Ca2Cu4Te3Se [Cm] by SevenNet-l3i5+D3(BJ) (machine-learned potential) -> lowest optical-branch frequency at the BZ center (negative for an imaginary mode) 17.96 cm⁻¹